Computed values

Calculations on Cu$_2$NaRb$_3$Cl$_8$ (space group C2/m, no. 12) with r²SCAN+rVV10 yield an electron effective mass along [010] of 3.6 m₀ and an electron mass parallel to the a-axis of 10 m₀. Calculations on Cd4Al6MoO16 (space group I-43m) with DFT-r2SCAN yield a V/N of 14.5 A^3/atom. Calculations on Sc$_5$Ni$_2$SbO$_{12}$ (space group I2$_1$2$_1$2$_1$, no. 24) with r²SCAN+U+rVV10 yield a maximum local magnetic moment of 1.70 μ_B, a μ$_{0M}$ of 0.00 T and an energy of the lowest non-ferromagnetic order relative to the ferromagnetic state of -2.8 meV per magnetic atom. Calculations on 4H-silicon carbide (space group P6$_3$mc, no. 186) (under 2.5 GPa pressure) with DFT-PBEsol yield a B$_0$ of 232 GPa. As measured, SiC (4H, P63mc) at ambient pressure has a bulk modulus of 220 GPa (300 K, adiabatic, from measured elastic constants). With DFT-HSE06, we obtain for 1T-zirconium disulfide (space group P$\bar{3}$m1, no. 164) a calculated E$_g$ of 1.67 eV. As measured, it has a band gap of 1.82 eV. With DFT-r2SCAN, we obtain for Sc$_2$BaF$_8$ (space group C2/m, no. 12) a Frohlich constant for electrons of 12.7 and a mean LO phonon frequency ω$_{LO}$ of 58 meV. Calculations on CuRb$_2$BrCl$_3$ (space group Aea2, no. 41) with r²SCAN+rVV10 yield a V/N of 28.5 A^3/atom. With r²SCAN with HSE06 band edges, we obtain for a magnesium-on-copper substitution (Mg$_{Cu}$) in stannite GaZn$_2$CuSe$_4$ (space group I$\bar{4}$2m, no. 121) (in the growth regime where the defect forms most readily) a defect formation energy with E$_F$ halfway between the VBM and CBM of 0.31 eV.